Simulation summary

Q: What does DFT-r2SCAN give for powellite (calcium molybdate) (remark: the highest polar mode's)?
A: The zone-centre transverse optical phonon frequency is 797 cm^-1.

Q: What does PBE+U give for CoLi₃MnNiO₆ [C2, monoclinic] (remark: the highest polar mode's)?
A: The zone-centre transverse optical phonon frequency is 562 cm^-1.